DFT results

GeC (space group R3m, No. 160) by r2SCAN meta-GGA => volume of the conventional unit cell (hexagonal axes) 500.1 Å³, number of formula units Z 21
ZrV₃Si₄ (space group Pm, No. 6) by PET-MAD-S 1.6 (machine-learned potential) => volume of the conventional unit cell (Z = 1) 112.8 Å³, volume per atom 14.10 Å³
Ti₃PtZn₂ (space group P3̄m1, No. 164) by DFT (PBEsol) => volume of the conventional unit cell 90.40 Å³, number of atoms in the cell 6, volume per atom 15.07 Å³
Ac₂SiI₂ (space group P3̄m1, No. 164) by rev-vdW-DF2 => volume of the conventional unit cell (Z = 1) 203.7 Å³, volume per atom 40.74 Å³
FeNiGe (space group P6₃/mmc, No. 194) by PET-OMat-S (machine-learned potential) (remark: not the ground state) => volume of the conventional unit cell (Z = 2) 72.85 Å³
InGaS₃ (space group R32, No. 155) by PET-OMAD-S (machine-learned potential) => volume of the conventional unit cell (hexagonal axes) 598.7 Å³, number of atoms in the cell 30
PtNi₂Si₃ (space group P4/mmm, No. 123) by DFT (PBEsol) => volume of the conventional unit cell 72.35 Å³, number of formula units Z 1
rock-salt GeSe by r2SCAN meta-GGA => volume of the conventional unit cell (Z = 4) 176.3 Å³, volume per atom 22.04 Å³
La2NiInSb4 (space group P-4m2) by DFT (PBEsol) => volume of the conventional unit cell 201.3 Å³, number of atoms in the cell 8, volume per atom 25.17 Å³
CsTiSe₂ (space group C2/c, No. 15) by r²SCAN+rVV10 => volume of the conventional unit cell (Z = 4) 550.1 Å³
MoRu (space group Pmmn, No. 59) by DFT (PBEsol) => volume of the conventional unit cell 57.58 Å³, number of formula units Z 2, volume per atom 14.39 Å³
LaCrO4 (space group I41/a) by r²SCAN+U => volume of the conventional unit cell (Z = 4) 321.1 Å³
MnCoGa2 (space group Fm-3m) by MACE-MPA-0 (machine-learned potential) => volume of the conventional unit cell 206.0 Å³, number of atoms in the cell 16
UPt (space group R3̄m, No. 166) by DFT (PBEsol) => volume of the conventional unit cell (hexagonal axes) 107.4 Å³, number of atoms in the cell 6
SnPb₅C₄Ge₂ (space group P1, No. 1) by PET-MAD-S 1.6 (machine-learned potential) => volume of the conventional unit cell (Z = 1) 264.4 Å³, volume per atom 22.03 Å³
Ta₂NbN₃ (space group Ima2, No. 46) by WC => volume of the conventional unit cell (24 atoms) 271.7 Å³
TiAuZnGa (space group Pmmm, No. 47) by optB86b-vdW => volume of the conventional unit cell 62.78 Å³, number of formula units Z 1
KAgO₂ (space group Pmmm, No. 47) by DFT (PBEsol) => volume of the conventional unit cell 62.03 Å³, number of formula units Z 1
gamma-InSe (space group R3m, No. 160) by PET-OMat-S+D3(BJ) (machine-learned potential) => volume of the conventional unit cell (hexagonal axes) 351.5 Å³, number of formula units Z 6, volume per atom 29.29 Å³
ZrTi₂N₃ (space group I4/mmm, No. 139) by r2SCAN meta-GGA => volume of the conventional unit cell 125.9 Å³, number of atoms in the cell 12
Ba2MgH6 (space group P-3m1) by r²SCAN+D3(BJ) => volume of the conventional unit cell 123.8 Å³, number of atoms in the cell 9, volume per atom 13.76 Å³
CsNp(SO₄)₂ (space group P2₁/c, No. 14) by r2SCAN meta-GGA => volume of the conventional unit cell 740.6 Å³, number of formula units Z 4
AsSCl (space group P2₁/m, No. 11) by vdW-DF3-opt2 => volume of the conventional unit cell (6 atoms) 138.0 Å³, volume per atom 23.00 Å³
Mg2Pd2Al (space group Immm) by PET-OMat-S (machine-learned potential) => volume of the conventional unit cell 177.3 Å³, number of formula units Z 2, volume per atom 17.73 Å³
Pb2Sb2S3Po2 (space group P-3m1) by optB88-vdW => volume of the conventional unit cell 266.0 Å³, number of atoms in the cell 9
LiFeP (space group P4/nmm) by DFT (PBEsol) => volume of the conventional unit cell 77.40 Å³, number of formula units Z 2
PtAuAl₄ (space group P4/mmm, No. 123) by rMS-RPBEl => volume of the conventional unit cell (Z = 1) 107.2 Å³
Th₂AsS (space group R3̄m, No. 166) by r2SCAN meta-GGA => volume of the conventional unit cell (hexagonal axes) 303.4 Å³, number of formula units Z 3
HfSnO₄ (space group Cmmm, No. 65) by PET-MAD-S 1.6+D3(BJ) (machine-learned potential) => volume of the conventional unit cell (12 atoms) 147.0 Å³
NbOCl₃ (space group P4̄2₁m, No. 113) by PET-OMat-S+D3(BJ) (machine-learned potential) => volume of the conventional unit cell 469.0 Å³, number of atoms in the cell 20, volume per atom 23.45 Å³
Hf₂ZrMoO₈ (space group Amm2, No. 38) by PET-OMat-S (machine-learned potential) => volume of the conventional unit cell 264.9 Å³, number of formula units Z 2
HfTh₂O₃I₆ (space group Cm, No. 8) by MACE-MPA-0+D3(BJ) (machine-learned potential) => volume of the conventional unit cell 643.4 Å³, number of atoms in the cell 24